r2SCAN+rVV10 shifted to the HSE06 gap run on Cu1 Mg1 Rb1 Se2 (space group Cmme, no. 67) finished: long-wavelength limit of the optical refractive index n∞ = 2.12, electronic part of the relative permittivity (εel) = 4.51, optical constant n at 589 nm = 2.22, long-wavelength refractive-index anisotropy = 0.028, birefringence at 589 nm = 0.037, Abbe value = 16
r2SCAN+rVV10 run on As2 P1 (space group C2/m, no. 12), at 600 K finished: cubic anharmonic force as a percentage of the harmonic force at classical thermal displacements = 20, percent of heat-carrying phonon scattering due to four-phonon processes = 17, coherences' conductivity κC as a percentage of total lattice thermal conductivity = 1